DFT results

r2SCAN gives the (100) surface plane of SnV$_3$ (space group Pm$\bar{3}$n, #223) a vacuum work function of 4.02 eV.
r2SCAN with spin–orbit coupling gives MoCoNi2 (space group I-4m2) a magnetocrystalline anisotropy energy per unit volume of -0.60 MJ/m³ and an E$_{MCA}$ of -0.17 meV per magnetic atom.
rVV10 gives ScGeSe3 (space group R-3) a polycrystalline shear modulus in the Voigt-Reuss-Hill approximation of 18.30 GPa, an aggregate Young's modulus Y (VRH) of 46.24 GPa, an elastic constant C$_{11}$ of 91.58 GPa, an elastic constant C$_{12}$ of 23.88 GPa, an elastic constant C$_{13}$ of 13.62 GPa and an elastic constant C$_{33}$ of 37.85 GPa.
r2SCAN+rVV10 gives PH$_5$I$_2$ (space group Cm, #8) a calculated lowest direct bandgap including spin-orbit interaction of 3.81 eV.
r2SCAN+DMFT at 600 K with a fixed double counting predicts that RuWTa$_2$ (space group Fm$\bar{3}$m, #225) has a percentage of magnetic-ion-derived states at the poorer edge of the DMFT gap E$_g$, reported as 0 if E$_g$ is zero or set by a wide band of 0.00 %.
HSE06+BSE predicts that SrSiNb$_2$O$_8$ (space group C2/m, #12) has an E$_b$ (lowest direct exciton) of 1.713 eV, an excitation energy of the lowest-lying bright excitonic state of 4.904 eV and a real part of the complex refractive index at 589 nm with excitonic effects of 1.881.
HSE06 gives Sr2Ca6Mn7FeO24 (space group Amm2) a calculated bandgap E$_g$ for a single spin orientation of 2.01 eV.
r2SCAN gives InRh$_6$La$_{12}$ (space group Im$\bar{3}$, #204) a density of states at the Fermi level of 0.93 per eV per atom.